First-principles data

Task: estimate the PBEsol+DMFT result for YCoNi<sub>3</sub>Sn (#10).
Answer: electronic heat capacity coefficient γ 15.378 mJ/(mol K²)